DFT results

Ti7N8 in R-3m was studied in r2SCAN, where its unit-cell volume (hexagonal axes, Z = 3) equals 427.1 Å³.

Within r2SCAN, Rh2LiGe in Fm-3m is found to have a unit-cell volume (Z = 4) of 201.3 Å³ and a volume per atom of 12.58 Å³.